MnAl6Si2 (P-62m, #189) by WC -> unit-cell volume 137.2 Å³, number of atoms in the cell 9, volume per atom 15.25 Å³
Ta3Ru (Pm-3n, #223) by rev-vdW-DF2 -> volume of the conventional unit cell 135.7 Å³, number of atoms in the cell 8
CsEuNb2O7 (Pmm2) by r2SCAN meta-GGA -> unit cell volume (Z = 1) 171.4 Å³
TiGe2O6 (C2, #5) by r2SCAN meta-GGA -> conventional cell volume (Z = 2) 270.5 Å³
Li2Ge2O5 (Ccc2) by DFT (PBE) -> unit-cell volume (36 atoms) 476.1 Å³
Cs5AgCl4 (I4/mmm, #139) by HSE06 hybrid DFT -> volume of the conventional unit cell (20 atoms) 922.8 Å³
hexagonal TaSi2 by vdW-DF-cx -> volume of the unit cell 130.0 Å³, number of atoms in the cell 9, volume per atom 14.44 Å³
V3Si2O8 (Cmce) by r2SCAN meta-GGA -> unit cell volume (Z = 4) 520.0 Å³
La2PdCoSi4 (Amm2, #38) by DFT (PBE) -> unit cell volume 306.7 Å³, number of atoms in the cell 16
Tl3VO4 (P41) by r2SCAN meta-GGA -> cell volume V 626.9 Å³, number of atoms in the cell 32
BeZnTe2 (I-42d, #122) by HSE06 hybrid DFT -> unit cell volume (16 atoms) 406.9 Å³
W3MoS3Se5 (P3m1, #156) by SevenNet-l3i5+D3(BJ) (machine-learned potential) -> volume of the unit cell 227.9 Å³, number of formula units Z 1